compound  symmetry  functional  result
ordered Ga0.5Al0.5P  #156  PW91  unit cell volume 84.20 Å³; number of atoms in the cell 4
Ti3NiZn2  P4mm  r2SCAN  unit cell volume 87.90 Å³; number of formula units Z 1
Mg3Pd3Zn2  #71  PET-MAD-S 1.6 (machine-learned potential)  unit cell volume (Z = 2) 246.5 Å³; volume per atom 15.41 Å³
Cu2MgHfS4  #164  PBE  unit cell volume 169.0 Å³; number of formula units Z 1
Ca2Rh  #140  PBEsol  unit cell volume (Z = 4) 296.6 Å³; volume per atom 24.71 Å³
wurtzite GaAs  -  PW91  unit cell volume (Z = 2) 94.76 Å³
GeO2  #12  SevenNet-l3i5 (machine-learned potential)  unit cell volume (72 atoms) 1588 Å³
Zn3CuO4  #221  r²SCAN+D3(BJ)  unit cell volume 75.76 Å³; number of formula units Z 1
CTi2  P-3m1  HSE06  unit cell volume (3 atoms) 39.29 Å³
Y2Ir2Sn  Immm  r2SCAN  unit cell volume 215.0 Å³; number of formula units Z 2; volume per atom 21.50 Å³
Na2BrCl  P4/mmm  SevenNet-l3i5 (machine-learned potential)  unit cell volume (4 atoms) 101.4 Å³
HoYAg2Te4  #35  r²SCAN+rVV10  unit cell volume (16 atoms) 464.6 Å³
MgCd2ZnTe4  #156  r2SCAN  unit cell volume (8 atoms) 265.7 Å³
Ru2RhAl3  #123  r2SCAN  unit cell volume 79.38 Å³; number of formula units Z 1
W3Ta8Mo  Immm  SG4  unit cell volume 406.2 Å³; number of formula units Z 2
TaTiSi4  #22  PBE  unit cell volume (24 atoms) 346.3 Å³; volume per atom 14.43 Å³
YPdGaO4  I4mm  PBE  unit cell volume 190.8 Å³; number of formula units Z 2
Ta2Nb5W5  #12  r2SCAN  unit cell volume (Z = 2) 408.2 Å³
h-HfRuP  -  PBEsol  unit cell volume 131.5 Å³; number of formula units Z 3; volume per atom 14.61 Å³
CuTlTe2  I-42d  r²SCAN+SOC  unit cell volume 501.1 Å³; number of formula units Z 4; volume per atom 31.32 Å³
B2PN  P-4m2  r2SCAN  unit cell volume 34.83 Å³; number of formula units Z 1
Ti2NbNi  #65  r²SCAN+rVV10  unit cell volume (Z = 2) 121.7 Å³
KB3CN2  #38  r2SCAN  unit cell volume 182.4 Å³; number of atoms in the cell 14
Sr2RhZn  #38  r2SCAN  unit cell volume (8 atoms) 226.6 Å³
Sc2MnCo3  #194  r²SCAN+rVV10  unit cell volume 170.8 Å³; number of atoms in the cell 12
ThAuIn  #216  r2SCAN  unit cell volume (Z = 4) 327.8 Å³
Zr3Ta3Si4  #38  PBEsol  unit cell volume 334.9 Å³; number of formula units Z 2
NbW4Mo  #12  r2SCAN  unit cell volume 193.8 Å³; number of formula units Z 2
Au3Cu3Sn5Bi  #156  MACE-MPA-0 (machine-learned potential)  unit cell volume 264.5 Å³; number of formula units Z 1
C22H19NOSe  #1  MACE-MPA-0+D3(BJ) (machine-learned potential)  unit cell volume (44 atoms) 474.3 Å³
Pr6IrO12  #148  r2SCAN  unit cell volume (hexagonal axes, Z = 3) 887.5 Å³; volume per atom 15.57 Å³
BaPtAl  #187  PBE  unit cell volume 82.95 Å³; number of atoms in the cell 3; volume per atom 27.65 Å³